DFT results

r2SCAN predicts that MgAg₂F₄ (I4/mmm) has an electrons per atom (filled shells, Ag 4d) of 10, a band centre from the valence band top (filled shells, Ag 4d) of -0.63 eV, an electrons per atom (filled shells, F 2p) of 5.8 and a band centre from the valence band top (filled shells, F 2p) of -3.50 eV. r²SCAN+U predicts that MnSe₂O₅ (Pbcn) has a hole mass (along a) of 1.4 m_e and a hole mass (along c) of 1.6 m_e. r2SCAN predicts that PtGaO4 (I41md) (at 300 K) has a lattice thermal conductivity (a) of 21 W/(m K), a lattice thermal conductivity (b) of 21 W/(m K) and a lattice thermal conductivity (c) of 26 W/(m K). r²SCAN+U on a learned potential's paths gives Mg vacancy diffusion in V₂MgO₅ (Cmcm) (ion charge: 2, path: the easiest) a migration barrier of 0.93 eV. r2SCAN predicts that Hf2Mn3Ge (P63/mmc) has a states at Fermi level with spin-orbit coupling of 0.47 per eV per atom. HSE06 gives GaAgPd₂ (P4/mmm) a density of states within about 0.2 eV of the Fermi level of 0.243 states/eV per atom and a mean Fermi velocity of 10.38 10⁵ m/s. r²SCAN+U shifted to the HSE06 gap gives MnZn₃F₈ (Cm) an onset of direct absorption at 1 per μm of 5.82 eV, a calculated onset above band gap of 1.39 eV, an onset of direct absorption at 10 per μm of 7.43 eV, a direct absorption at 589 nm of 0.00 per μm and an efficiency of an ideal solar cell 0.5 μm thick by direct absorption of 0.0 %. r²SCAN+rVV10 gives amorphous Ta₀.₆₅La₀.₃₅Ox (remark: a learned potential made the glass) a Cahill-Pohl minimum thermal conductivity at 300 K of 0.70 W/(m K), a Cahill-Pohl minimum thermal conductivity at high temperature of 0.74 W/(m K), a longitudinal speed of sound of 3.91 km/s and a transverse speed of sound of 2.04 km/s. PBEsol+SOC gives the (110) surface of TbMg₃ (Fm3̄m) (slab thickness = 5.1 Å) a largest spin moment on one atom of 5.597 μB and a largest orbital moment on one atom, in size of 2.090 μB. r2SCAN predicts that Mn₃Ca₃N₅ (P1̄) has an electron density of states mass of 4.4 m_e, an effective density of conduction states at 300 K of 2.3e+20 per cm³, a distance to the next conduction band of its spin of 0.06 eV, a hole mass of 4.4 m_e, a hole density of states mass of 4.5 m_e and an effective density of valence states at 300 K of 2.4e+20 per cm³. r2SCAN gives collinsite (Ca₂Mg(PO₄)₂·2H₂O) an elastic constant (C24) of 5.1 GPa, an elastic constant (C25) of 0.9 GPa, an elastic constant (C26) of 16.1 GPa, an elastic constant (C34) of 8.2 GPa, an elastic constant (C35) of -6.5 GPa and an elastic constant (C36) of -0.6 GPa. HSE06 gives Ga substituting for Cr (4-fold site) in Cr23C6 (Fm-3m) (1 in 23) a substitution energy of -0.75 eV. r²SCAN+rVV10 gives Rb4Sm3BiS8 (R-3m) an energy above hull of 0.0 meV/atom and a density of 4.63 g/cm³. r²SCAN+rVV10 gives amorphous arsenic-tellurium-selenium (50 at.% As, 40 at.% Te and 10 at.% Se) (remark: a learned potential made the glass) an electronic dielectric constant of 16.0 and a static dielectric constant of 25.2. r2SCAN gives In₂Ag₄Ca (R3̄m) a reflectance (450 nm) of 53 %, a reflectance (550 nm) of 78 %, a reflectance (633 nm) of 82 % and a reflectance (650 nm) of 82 %. r2SCAN gives ZrSc₄N₅ (Immm) a resistivity at 300 K (a) of 15 μΩ cm, a resistivity at 300 K (b) of 13 μΩ cm and a resistivity at 300 K (c) of 22 μΩ cm.